DFT results

* CaLaNi2As2 [P-3m1]: DFT (r2SCAN) first-neighbor distance r(Ni–As) 2.35 angstrom, first-neighbor distance r(Ca–As) 3.10 angstrom, first-neighbor distance r(La–Ni) 3.13 angstrom
* Ni2VO3(PO4) [Cm]: r2SCAN+U first-neighbor distance r(P–O) 1.53 angstrom, first-neighbor distance r(V–O) 1.70 angstrom, first-neighbor distance r(Ni–O) 2.00 angstrom